| crystal | symmetry | system | theory | result | experiment |
|---|---|---|---|---|---|
| orthorhombic Y2NbN3 | Immm | - | DFT-r2SCAN | net spin moment 0.00 Bohr magnetons per atom | - |
| monoclinic P4S6 | P2_1/m | - | r²SCAN+rVV10 | enthalpy of formation -0.20 eV per atom | P4S6 (phase not stated): formation enthalpy = -0.167 eV/atom (298 K) |
| TlYTe2 | R-3m | on the lattice of TlSbTe2 | r²SCAN+rVV10 | theoretical lowest direct band-gap energy E_dir 1.145 eV | - |
| tetragonal AlB2P2As | I-4m2 | +1.5% uniaxial strain along [001] | HSE06@PBE | theoretical lowest direct band-gap energy E_dir 1.496 eV | - |
| tetragonal Y4Ru3Cl2 | I4/mmm | - | r²SCAN+rVV10 | enthalpy of formation -0.95 eV per atom | - |
| rhombohedral Ni2Te | R-3m | - | r²SCAN+rVV10 | calculated density 7.79 g/cm^3; N(EF) 0.594 per eV per atom | - |
| rhombohedral HfTaC | R3m | - | DFT-r2SCAN | atomic volume 15.0 Å^3/atom | - |
| rhombohedral ordered Mg0.5Zn0.5Se | R3m | - | DFT-PBEsol | unit-cell edge length a 4.085 Å; lattice parameter c 20.14 Å; calculated density 4.238 g/cm^3; average nearest-neighbour interatomic distance 2.474 Å | - |
| Li3In | R-3m | - | DFT-PBE | net spin moment 0.00 Bohr magnetons per atom | - |
| orthorhombic PrSiB3 | Pmmm | no spin | DFT-PBE | calculated density 5.04 g/cm^3; N(EF) 0.26 per eV per atom | - |
| cubic Tl2MnCl6 | Fm-3m | - | DFT-PBE | calculated density 4.54 g/cm^3; energy above the convex hull of competing phases -57 meV atom⁻¹; energy of cohesion 2.86 eV per atom | - |
| monoclinic BaCO3 | P2_1/m | - | DFT-PBE | net spin moment 0.00 Bohr magnetons per atom | - |
| rhombohedral Ni6Co3S8 | R-3m | (0001) face, no spin | DFT-PBE | surface energy γ 0.70 J/m² | - |
| MgAl2O4 spinel | Fd-3m | - | DFT-PBEsol | CBM effective mass 0.37 m_0 | - |
| BaSnBr2F2 | P4mm | - | DFT-r2SCAN | calculated density 5.34 g/cm^3; energy above the convex hull of competing phases 60 meV atom⁻¹; energy of cohesion 4.10 eV per atom | - |
| triclinic GaPSeS3 | P1 | - | DD-RSH-CAM with spin-orbit coupling | theoretical electronic band gap 3.46 eV | - |
| ScInN2 | P4/mmm | (110) surface, 4.6 Å film | WC | surface energy γ 1.08 J/m² | - |
| Be5Co | F-43m | - | DFT-r2SCAN | electronic density of states near the Fermi level (within about 0.2 eV) 0.444 states/eV per atom | - |
| cubic YP6 | Pm-3m | - | DFT-PBEsol | theoretical electronic band gap 0.00 eV | - |
| zinc-blende ZnS | F-43m | - | DFT-PBEsol | average lattice thermal conductivity at 300 K 41.06 W/(m K); average lattice thermal conductivity of the isotopically pure crystal at 300 K 47.54 W/(m K) | thermal conductivity = 27 W/(m K) (cubic, single crystal, undoped) |
| rhombohedral ordered CuIn0.5Al0.5O2 | R-3m | - | PET-OMat-S+D3(BJ) (machine-learned potential) | lowest q = 0 optical phonon frequency ν_opt (minus sign if imaginary) 43.75 1/cm | - |
| Tl2Hg2PdCl8 | C2/m | - | r²SCAN+rVV10 | theoretical electronic band gap 1.81 eV | - |
| triclinic TiNbO3N | P-1 | - | DFT-r2SCAN | εs 30.7 | - |
| cubic ordered In0.25Al0.75As | P-43m | - | DFT-PBEsol | atomic volume 24.1 Å^3/atom | - |